{"compound": "La2Ni4PtAs3", "space_group": "P-4m2", "method": "r2SCAN", "density of electronic states at εF [per eV per atom]": 0.71}
{"compound": "NbCoSn", "space_group": "F-43m", "system": "holes", "method": "r2SCAN + SOC", "remark": "The undoped crystal's own electrons and holes change the coefficient by 10 μV/K or more up to 10¹⁹ per cm³ at 900 K, and the second set's often at heavier doping and lower temperature too. Those values hang on the gap, and on giving electrons and holes the same relaxation time. HSE06 gives these bands a gap of 1.41 eV", "largest ratio of power factor to scattering time at 300 K [×10¹⁰ W/(m K² s)]": 59, "largest ratio of power factor to scattering time at 600 K [×10¹⁰ W/(m K² s)]": 120, "largest ratio of power factor to scattering time at 900 K [×10¹⁰ W/(m K² s)]": 160}
{"compound": "LaPd2Ag3", "space_group": "P6/mmm", "method": "SevenNet-l3i5 (machine-learned potential)", "G_Hill [GPa]": 33.85, "E_VRH [GPa]": 90.78, "single-crystal elastic constant C11 [GPa]": 135.7, "single-crystal elastic constant C12 [GPa]": 75.98, "single-crystal elastic constant C13 [GPa]": 66.47, "single-crystal elastic constant C33 [GPa]": 168.8}
{"compound": "Cu2SnTe3", "space_group": "Imm2", "method": "r2SCAN + SOC", "remark": "The undoped crystal's own electrons and holes change the coefficient by 10 μV/K or more up to 10²⁰ per cm³ at 300 K, up to 10²⁰ at 600 K and up to 10²¹ at 900 K, and the second set's often at heavier doping and lower temperature too. Those values, of which some even have their sign reversed, hang on the overlap, and on giving electrons and holes the same relaxation time. r2SCAN can close a real gap. HSE06 gives these bands no gap", "intrinsic Seebeck coefficient along the c axis at 300 K [μV/K]": 11, "intrinsic Seebeck coefficient along the c axis at 600 K [μV/K]": 11, "intrinsic Seebeck coefficient along the c axis at 900 K [μV/K]": 9}
{"compound": "ZrTe2", "space_group": "C2/m", "method": "r2SCAN+rVV10", "stiffness coefficient c44 [GPa]": 43.4, "stiffness coefficient c55 [GPa]": 36.6, "stiffness coefficient c66 [GPa]": 25.6, "stiffness coefficient c15 [GPa]": 6.0, "stiffness coefficient c25 [GPa]": 4.7, "stiffness coefficient c35 [GPa]": -0.8}
{"compound": "Cs2RuClBr5", "space_group": "I4mm", "method": "PET-OMat-S (machine-learned potential)", "lowest zone-centre optic mode frequency (negative when imaginary) [cm-1]": 30.32}
{"compound": "Cu2ZnSiSe2S2", "space_group": "Fmm2", "system": "(1 1 1)-oriented surface, top layer half a plane of Zn, then S, from the bulk band edges", "method": "r2SCAN", "surface ionization potential [eV]": 5.37}
{"compound": "glassy (ZrO2)0.592(Sc2O3)0.191(Ta2O5)0.125(MgO)0.092", "method": "r2SCAN+rVV10", "remark": "a learned potential made the glass", "harmonic cV at 100 K [J/g·K]": 0.170, "harmonic cV at 150 K [J/g·K]": 0.271, "harmonic cV at 200 K [J/g·K]": 0.350, "harmonic cV at 250 K [J/g·K]": 0.408, "harmonic cV at 300 K [J/g·K]": 0.450, "harmonic cV at 400 K [J/g·K]": 0.504}
{"compound": "KCuAuBr6", "space_group": "P1", "method": "r2SCAN+rVV10", "energy above the hull (EAH) [meV/atom]": 72, "energy of cohesion [eV/atom]": 2.60, "density ρ [g/cm^3]": 4.59, "formation energy E_f calculated with spin–orbit coupling (SOC) [eV/atom]": -0.625}
{"compound": "InGa3S2Te4", "space_group": "P1", "method": "PBEsol", "bulk elastic modulus [GPa]": 25}
{"compound": "RhIrAl2", "space_group": "Fm-3m", "method": "r2SCAN", "color coordinate L*": 73, "a* (CIELAB colour)": 2, "b* value": 4, "chroma C*": 5}
{"compound": "SbAsSe3", "space_group": "Pnma", "system": "As monovacancy (V_As)", "method": "HSE06", "(+/3-) CTL above the VBM [eV]": 0.53, "(+/3-) CTL below the CBM [eV]": 0.41}
{"compound": "CaMn2O6", "space_group": "C2/m", "method": "r2SCAN+U shifted to the HSE06 gap", "calculated offset of the absorption onset above the band gap [eV]": 0.11, "direct absorption onset at α = 10 μm⁻¹ [eV]": 2.02, "limiting efficiency of a 0.5-micrometre-thick solar cell based on the direct absorption spectrum [%]": 23.6}
{"compound": "BaLaAgTeS2", "space_group": "Cmcm", "method": "r2SCAN + SOC", "thermoelectric power of the undoped crystal parallel to the a axis at 900 K [μV/K]": 140, "thermoelectric power of the undoped crystal parallel to the b axis at 900 K [μV/K]": -954}
{"compound": "C4H9FeN2O2S", "space_group": "C2/m", "method": "HSE06", "calculated energy band gap [eV]": 3.41}
{"compound": "Ag5Pt", "space_group": "Cmmm", "method": "r2SCAN", "lowest zone-centre optic mode frequency (negative when imaginary) [cm-1]": 92.89}
{"compound": "ZrC(100) covered by TaB(001)", "method": "r2SCAN+rVV10", "work per unit area to separate the interface into two free surfaces [J/m^2]": 2.97, "shortest distance across the interface [Å]": 1.53, "contact potential difference [eV]": -0.42}
{"compound": "La2S3", "space_group": "I-42d", "method": "r2SCAN", "density ρ [g/cm^3]": 4.91, "E_hull (compound itself excluded from the hull) [meV/atom]": 19, "energy of cohesion [eV/atom]": 5.84, "observed": "La2S3 (phase not stated): density 4.91 g/cm³ (284 K), cohesive energy 6.04 eV per atom (heats of formation)"}
{"compound": "BaCaCu2AsSb", "space_group": "Pmm2", "system": "m/n superlattice, m = 2, n = 2", "method": "PET-OMat-S (machine-learned potential)", "formation energy [eV/atom]": -0.67}
{"compound": "Ba2AuAt", "space_group": "R-3m", "method": "HSE06", "calculated energy band gap [eV]": 0.00}
{"compound": "MgRu2S3", "space_group": "I4/mmm", "method": "r2SCAN", "density ρ [g/cm^3]": 4.60, "E_hull (compound itself excluded from the hull) [meV/atom]": 220, "energy of cohesion [eV/atom]": 4.55, "density of states at the Fermi level [per eV per atom]": 0.24}
{"compound": "KGaPu2Cl8", "space_group": "P2/m", "method": "r2SCAN+rVV10", "energy above the hull (EAH) [meV/atom]": 80, "energy of cohesion [eV/atom]": 3.98, "density ρ [g/cm^3]": 4.54}
{"compound": "Ti4CP2N", "space_group": "P-3m1", "method": "PBEsol", "bulk elastic modulus [GPa]": 206}
{"compound": "BaSrCu2S2F2", "space_group": "P4mm", "method": "r2SCAN", "298 K rms displacement ⟨u_c²⟩^(1/2) of sulfur atoms [Å]": 0.103, "rms thermal displacement of S atoms normal to the c axis at 298 K [Å]": 0.096, "298 K rms displacement ⟨u_c²⟩^(1/2) of fluorine atoms [Å]": 0.107, "rms thermal displacement of F atoms normal to the c axis at 298 K [Å]": 0.099}
{"compound": "HfNbO4", "space_group": "P21/c", "method": "r2SCAN", "remark": "has imaginary modes", "phonon ω_min (imaginary modes negative) [cm-1]": -31}
{"compound": "ScMg3Au2", "space_group": "Pmc21", "method": "r2SCAN", "ε2^inter(3 eV)": 9.1, "ε2^inter(5 eV)": 4.1}
{"compound": "B2 VTc", "method": "revTPSS", "density ρ [g/cm^3]": 9.19, "density of states at the Fermi level [per eV per atom]": 0.34}
{"compound": "EuAl3AmO7", "space_group": "Cmm2", "system": "151Eu nuclear gamma resonance (NGR) spectrum", "method": "r2SCAN", "isomer shift at Eu nuclei (EuF3 standard) [mm/s]": -8.8}
{"compound": "Na2PtS2", "space_group": "Cmc21", "method": "r2SCAN", "ion-clamped dielectric constant": 5.69, "ionic part of the relative permittivity": 4.84, "index of refraction": 2.38, "refractive index anisotropy (Δn)": 0.812, "sub-bandgap reflectance": 0.167, "electronic dipole polarizability [Å³ per formula unit]": 14.6}
{"compound": "Fm-3m BaO(100) on Pnma GeS(001)", "method": "r2SCAN+rVV10 with HSE06 band edges", "valence-band edge of BaO above that of GeS [eV]": 0.499, "conduction-band edge of BaO above that of GeS [eV]": 2.04}
{"compound": "CaMg2WO6", "space_group": "R3", "method": "r2SCAN", "energy above the hull (EAH) [meV/atom]": 83, "energy of cohesion [eV/atom]": 5.88, "density ρ [g/cm^3]": 5.33, "formation energy E_f calculated with spin–orbit coupling (SOC) [eV/atom]": -2.826}
{"compound": "CrMoTe4", "space_group": "P1", "method": "r2SCAN+rVV10", "mean atomic volume [Å³ per atom]": 26.1}